r2SCAN+rVV10 predicts that tetragonal CsAgCl$_{2}$ has a root-mean-square displacement of Cs along one axis at 298 K of 0.182 Å, a root-mean-square displacement of Ag along one axis at 298 K of 0.192 Å and a root-mean-square displacement of Cl along one axis at 298 K of 0.198 Å.

DFT-r2SCAN gives NaBa$_{3}$RuO$_{6}$ (sodium barium ruthenium oxide) (R-3c, no. 167) a root-mean-square displacement of Na along one axis at 298 K of 0.101 Å, a root-mean-square displacement of Ba along one axis at 298 K of 0.082 Å, a root-mean-square displacement of Ru along one axis at 298 K of 0.063 Å and a root-mean-square displacement of O along one axis at 298 K of 0.089 Å.

DFT-r2SCAN predicts that BiMg$_{2}$ZrO$_{6}$ (bismuth magnesium zirconium oxide) (R3, no. 146) has a root-mean-square displacement of Bi along one axis at 298 K of 0.063 Å, a root-mean-square displacement of Mg along one axis at 298 K of 0.074 Å, a root-mean-square displacement of Zr along one axis at 298 K of 0.061 Å and a root-mean-square displacement of O along one axis at 298 K of 0.077 Å.

DFT-r2SCAN gives CaAuAl intermetallic (Pnma, no. 62) a root-mean-square displacement of Ca along one axis at 298 K of 0.099 Å, a root-mean-square displacement of Au along one axis at 298 K of 0.095 Å and a root-mean-square displacement of Al along one axis at 298 K of 0.098 Å.

DFT-r2SCAN predicts that Ba$_{2}$OsH$_{6}$ (barium osmium hydride) (Fm-3m, no. 225) has a root-mean-square displacement of Ba along one axis at 298 K of 0.101 Å, a root-mean-square displacement of Os along one axis at 298 K of 0.086 Å and a root-mean-square displacement of H along one axis at 298 K of 0.165 Å.

DFT-r2SCAN predicts that CuInHfS4 (Imma) has a root-mean-square displacement of Cu along one axis at 298 K of 0.114 Å, a root-mean-square displacement of In along one axis at 298 K of 0.105 Å, a root-mean-square displacement of Hf along one axis at 298 K of 0.096 Å and a root-mean-square displacement of S along one axis at 298 K of 0.089 Å.

DFT-r2SCAN gives KNaEuTaO$_{5}$ (P4/nmm, no. 129) a root-mean-square displacement of K along one axis at 298 K of 0.158 Å, a root-mean-square displacement of Na along one axis at 298 K of 0.092 Å, a root-mean-square displacement of Eu along one axis at 298 K of 0.074 Å, a root-mean-square displacement of Ta along one axis at 298 K of 0.069 Å and a root-mean-square displacement of O along one axis at 298 K of 0.100 Å.

DFT-r2SCAN predicts that LiInRh$_{4}$O$_{8}$ (lithium indium rhodium oxide) (F-43m, no. 216) has a root-mean-square displacement of Li along one axis at 298 K of 0.115 Å, a root-mean-square displacement of In along one axis at 298 K of 0.070 Å, a root-mean-square displacement of Rh along one axis at 298 K of 0.058 Å and a root-mean-square displacement of O along one axis at 298 K of 0.073 Å.